- monoclinic HfTiO4 (space group P2/c, monoclinic), Va_O, 4g site at (0.24, 0.08, 0.59): r²SCAN with HSE06 band edges (remark: further charges may be stable) number of unpaired electrons per defect of charge +2 0.00, number of unpaired electrons per defect of charge +1 1, number of unpaired electrons per defect of charge 0 0.00
- tetragonal MnGe4S5 (space group I4, tetragonal), antiferromagnetic order between adjacent (110) planes: DFT (r2SCAN) (remark: doubtful: it includes the strain energy of another functional's geometry) energy referenced to the solution from a ferromagnetic initial guess 10.10 meV per Mn atom
- Ca2Zn3Ga4Al (space group P-4m2): DFT (r2SCAN) Re εr at 633 nm wavelength 2.4, imaginary relative permittivity (2nk) at 633 nm 27
- half-Heusler LuNiBi (space group F-43m): HSE06 + spin-orbit coupling undoped electrical conductivity over relaxation time at room temperature 0.66 ×10¹⁸ per Ω m s, undoped electrical conductivity over relaxation time at 600 K 3.5 ×10¹⁸ per Ω m s, undoped electrical conductivity over relaxation time at 900 K 7.8 ×10¹⁸ per Ω m s
- 3R-GaSe, [11-20], [1-100] shear strain component = +1.5%: PET-OMAD-S+D3(BJ) (machine-learned potential) lowest zone-center optical phonon frequency (negative if imaginary) 49.32 cm⁻¹
- CsIrTe2 (space group R-3m): DFT (PBEsol) (remark: doubtful) static dielectric constant 16.0
- ZnAuF5 (space group P-1): DFT (r2SCAN) mean atoms-in-molecules (AIM) basin volume for Zn 8.5 Å^3, mean atoms-in-molecules (AIM) basin volume for Au 18.6 Å^3, mean atoms-in-molecules (AIM) basin volume for F 14.0 Å^3
- orthorhombic RbLi(NH2)2 (space group Pnma, orthorhombic), holes: r²SCAN + spin-orbit coupling thermopower at 600 K for a doping level of 1e+18 cm⁻³ 748 μV K⁻¹, thermopower at 600 K for a doping level of 1e+19 cm⁻³ 550 μV K⁻¹, thermopower at 600 K for a doping level of 1e+20 cm⁻³ 352 μV K⁻¹, thermopower at 600 K for a doping level of 1e+21 cm⁻³ 158 μV K⁻¹
- Y4MgAu (space group F-43m): DFT (r2SCAN) interstitial electron count per f.u. 0.27
- Pt3S2Te2Se2, sheet: PBE0@PBE calculated band gap 1.84 eV
- tetragonal RbAcF4 (space group P4/mmm, tetragonal): DFT (r2SCAN) electron band mass 0.53 mₑ
- rhombohedral AcKSe2 (space group R-3m, rhombohedral): TASK calculated lowest direct bandgap 4.270 eV